Compound  Space group  Functional  Spin polarisation of current [%]
B2Na3O6Sr  P-3m1, trigonal  r²SCAN  -100
O12Pa3Sr5  P-62m, hexagonal  r²SCAN  100